First-principles data

According to PET-OMAD-S (machine-learned potential), Ge1 Si3 W2 [Amm2, orthorhombic] (+1.2% [100] uniaxial strain) has an energy difference ΔE with respect to the unstrained lattice of 2.453 meV/atom and a uniaxial stress (tension positive) of 4.708 GPa.
At the PBEsol+D3 level, tetragonal rutile SnO2 (+1.2% equibiaxial strain in (110)) shows an energy difference ΔE with respect to the unstrained lattice of 5.476 meV/atom and a half-trace of the in-plane stress tensor (compression negative) of 5.944 GPa.
According to MACE-MPA-0 (machine-learned potential), Al4 As2 Cd1 P2 S1 [Pm, monoclinic] (+1.5% equibiaxial strain in (001)) has an energy difference ΔE with respect to the unstrained lattice of 4.819 meV/atom and a half-trace of the in-plane stress tensor (compression negative) of 2.232 GPa.
According to PBEsol, Al1 La2 Lu1 O6 [Pm, monoclinic] (+1% [001] uniaxial strain) has an energy difference ΔE with respect to the unstrained lattice of -0.011 meV/atom and a uniaxial stress (tension positive) of 0.087 GPa.
According to r2SCAN+D4, AgSeO3 [P21/m] (+4.5% biaxial strain in the (001) plane, other dimensions held) has an energy difference ΔE with respect to the unstrained lattice of 24.43 meV/atom and a half-trace of the in-plane stress tensor (compression negative) of 6.175 GPa.
According to PET-OMat-S (machine-learned potential), As1 Cd1 Sb1 Sr2 [Cmc21, orthorhombic] (+1.5% (010) biaxial strain, out-of-plane dimension fixed) has an energy difference ΔE with respect to the unstrained lattice of 3.860 meV/atom and a half-trace of the in-plane stress tensor (compression negative) of 1.229 GPa.
According to MACE-MPA-0 (machine-learned potential), Bi1 Ca2 Hf1 O6 [R3, rhombohedral] (+2% [1-100] uniaxial strain) has an energy difference ΔE with respect to the unstrained lattice of 2.853 meV/atom and a uniaxial stress (tension positive) of 3.189 GPa.
According to PBEsol, ScZn2SbO6 [R3] (+2.4% uniaxial strain along [0001]) has an energy difference ΔE with respect to the unstrained lattice of 3.741 meV/atom and a uniaxial stress (tension positive) of 4.551 GPa.
At the MACE-MPA-0 (machine-learned potential) level, CsCrTe2 [R3m] (+0.5% biaxial strain in the (0001) plane) shows an energy difference ΔE with respect to the unstrained lattice of 0.344 meV/atom and a half-trace of the in-plane stress tensor (compression negative) of 0.322 GPa.
According to PET-OMAD-S (machine-learned potential), Bi1 S3 Sc1 [R3c, rhombohedral] (-1% equibiaxial strain in (0001)) has an energy difference ΔE with respect to the unstrained lattice of 1.421 meV/atom and a half-trace of the in-plane stress tensor (compression negative) of -0.970 GPa.
According to TM, Ba1 Cu1 Ga1 Pd1 [R3m, rhombohedral] (-1.5% equibiaxial strain in (0001)) (remark: doubtful) has an energy difference ΔE with respect to the unstrained lattice of 6.319 meV/atom.
According to MS0, As2 S1 Sc3 [Immm, orthorhombic] (-2% equibiaxial strain in (100)) has an energy difference ΔE with respect to the unstrained lattice of 11.51 meV/atom and a half-trace of the in-plane stress tensor (compression negative) of -4.226 GPa.
At the PBEsol level, Bi2 S6 Sb1 Sc1 [P1, triclinic] (+2.4% [001] uniaxial strain) shows an energy difference ΔE with respect to the unstrained lattice of 2.097 meV/atom and a uniaxial stress (tension positive) of 1.112 GPa.
At the PBEsol level, Al2 Ga1 P3 [Imm2, orthorhombic] (-2% [100] uniaxial strain) shows an energy difference ΔE with respect to the unstrained lattice of 3.423 meV/atom and a uniaxial stress (tension positive) of -2.669 GPa.
At the PBEsol level, Ca1 Mg4 O6 Sr1 [C2/m, monoclinic] (+0.5% equibiaxial strain in (001)) shows an energy difference ΔE with respect to the unstrained lattice of 0.420 meV/atom and a half-trace of the in-plane stress tensor (compression negative) of 1.358 GPa.
At the PET-OMAD-S (machine-learned potential) level, Ca1 In2 O6 Si1 [Cc, monoclinic] (-3.6% (001) biaxial strain, out-of-plane dimension fixed) shows an energy difference ΔE with respect to the unstrained lattice of 23.96 meV/atom and a half-trace of the in-plane stress tensor (compression negative) of -8.814 GPa.
According to PET-OMAD-S+D3(BJ) (machine-learned potential), Al2 Cl2 S1 Se1 [Pm, monoclinic] (-2.4% [010] uniaxial strain) has an energy difference ΔE with respect to the unstrained lattice of 3.171 meV/atom and a uniaxial stress (tension positive) of -1.872 GPa.
According to PET-MAD-S 1.6 (machine-learned potential), F6 Mg1 Ti1 [P-31c, trigonal] (+3% strain along [0001], no Poisson relaxation) has an energy difference ΔE with respect to the unstrained lattice of 3.706 meV/atom and a uniaxial stress (tension positive) of 3.242 GPa.
At the SevenNet-0 (machine-learned potential) level, Ag1 Mg4 Pd2 Rh1 [R-3m, rhombohedral] (-1.5% equibiaxial strain in (11-20)) shows an energy difference ΔE with respect to the unstrained lattice of 3.242 meV/atom and a half-trace of the in-plane stress tensor (compression negative) of -2.176 GPa.
At the LDA level, Ge1 Si3 Sn6 [R3m, rhombohedral] (+0.5% [11-20] uniaxial strain) shows an energy difference ΔE with respect to the unstrained lattice of 0.137 meV/atom and a uniaxial stress (tension positive) of 0.371 GPa.
At the PET-OMAD-S (machine-learned potential) level, Pb1 Pt1 Sr1 [P213, cubic] (+1.5% equibiaxial strain in (001)) shows an energy difference ΔE with respect to the unstrained lattice of 2.986 meV/atom and a half-trace of the in-plane stress tensor (compression negative) of 1.039 GPa.
According to PET-OMat-S (machine-learned potential), Cd3Hg2Se5 [R3m] (+1% biaxial strain in the (10-10) plane, other dimensions held) has an energy difference ΔE with respect to the unstrained lattice of 1.821 meV/atom and a half-trace of the in-plane stress tensor (compression negative) of 0.935 GPa.
At the PET-OMat-S (machine-learned potential) level, B2 Cr1 Ga1 O6 [R-3, rhombohedral] (+1.5% [0001] uniaxial strain) shows an energy difference ΔE with respect to the unstrained lattice of 1.168 meV/atom and a uniaxial stress (tension positive) of 2.666 GPa.
At the r2SCAN level, Cd1 Hg1 S2 [R3m, rhombohedral] (-0.75% equibiaxial strain in (10-10)) shows an energy difference ΔE with respect to the unstrained lattice of 0.669 meV/atom and a half-trace of the in-plane stress tensor (compression negative) of -0.554 GPa.